DFT results

Formula & Functional & Remark & Result \\
\hline
Cu11Sb3 with Au on 11 of 22 Cu sites and Al on 3 of 6 Sb sites & r2SCAN & it fails the test of stability & excess volume relative to the pure elements -4.82 %; formation energy relative to the pure elements -0.0735 eV/atom; formation energy relative to competing phases 0.059 eV/atom \\
CoSn$_3$ with 10 of 24 Sn atoms replaced by Zn & r2SCAN & it fails the test of stability & excess volume relative to the pure elements -0.61 %; formation energy relative to the pure elements 0.0050 eV/atom; formation energy relative to competing phases 0.0354 eV/atom \\
Cu5Zn8 with Ag on 4 of 10 Cu sites & r2SCAN & - & excess volume relative to the pure elements -2.45 %; formation energy relative to the pure elements -0.0848 eV/atom; formation energy relative to competing phases 0.0041 eV/atom \\
Ni$_3$Ga$_4$ in which Ag and Zn respectively replace 11 of 24 Ni and 16 of 32 Ga atoms & r2SCAN & it fails the test of stability & excess volume relative to the pure elements -4.91 %; formation energy relative to the pure elements -0.169 eV/atom; formation energy relative to competing phases 0.083 eV/atom \\
AgIn$_2$ in which Fe and Al respectively replace 4 of 8 Ag and 5 of 16 In atoms & r2SCAN & it fails the test of stability & excess volume relative to the pure elements -4.35 %; formation energy relative to the pure elements 0.0563 eV/atom; formation energy relative to competing phases 0.15 eV/atom \\
AuSn$_4$ in which Pt and In respectively replace 1 of 4 Au and 6 of 16 Sn atoms & r2SCAN & - & excess volume relative to the pure elements -1.32 %; formation energy relative to the pure elements -0.1730 eV/atom; formation energy relative to competing phases 0.0478 eV/atom \\
Ni$_3$Sn$_4$ with 1 of 12 Sn atoms replaced by Pb & r2SCAN & - & excess volume relative to the pure elements -12.2 %; formation energy relative to the pure elements -0.212 eV/atom; formation energy relative to competing phases 0.028 eV/atom \\
AuSb2 & r2SCAN & - & excess volume relative to the pure elements -5.36 %; formation energy relative to the pure elements -17.31 kJ/mol; formation energy relative to competing phases -17.4 kJ/mol; Young's modulus of elasticity 79.9 GPa; bulk modulus of elasticity 81 GPa; shear modulus 30 GPa \\
Au$_5$Zn$_8$ in which Cu and Ga respectively replace 1 of 10 Au and 2 of 16 Zn atoms & r2SCAN & - & excess volume relative to the pure elements -1.97 %; formation energy relative to the pure elements -0.1588 eV/atom; formation energy relative to competing phases 0.0389 eV/atom \\
Ag3Sn with Au on 7 of 18 Ag sites & r2SCAN & - & excess volume relative to the pure elements -5.21 %; formation energy relative to the pure elements -0.0602 eV/atom; formation energy relative to competing phases 0.036 eV/atom \\
Ni2In with Cu on 3 of 16 Ni sites & r2SCAN & it fails the test of stability & excess volume relative to the pure elements -14.18 %; formation energy relative to the pure elements -0.0645 eV/atom; formation energy relative to competing phases 0.0838 eV/atom \\
bulk Au$_{10}$In$_3$ & r2SCAN & - & excess volume relative to the pure elements -6.59 %; formation energy relative to the pure elements -165 kJ/mol; formation energy relative to competing phases -1.6 kJ/mol; Young's modulus of elasticity 48.6 GPa; bulk modulus of elasticity 131 GPa; shear modulus 17 GPa \\
Ni$_2$Ga with 2 of 8 Ga atoms replaced by Sb & r2SCAN & - & excess volume relative to the pure elements -17.0 %; formation energy relative to the pure elements -0.243 eV/atom; formation energy relative to competing phases 0.059 eV/atom \\
CuSn with Zn on 4 of 10 Sn sites & r2SCAN & it fails the test of stability & excess volume relative to the pure elements -1.48 %; formation energy relative to the pure elements 0.0318 eV/atom; formation energy relative to competing phases 0.10 eV/atom \\
bulk Pd$_2$Zn & r2SCAN & - & excess volume relative to the pure elements -2.96 %; formation energy relative to the pure elements -141.6 kJ/mol; formation energy relative to competing phases -25.2 kJ/mol \\
Au$_5$Sn in which Pd and In respectively replace 10 of 20 Au and 2 of 4 Sn atoms & r2SCAN & - & excess volume relative to the pure elements -6.55 %; formation energy relative to the pure elements -0.288 eV/atom; formation energy relative to competing phases 0.036 eV/atom \\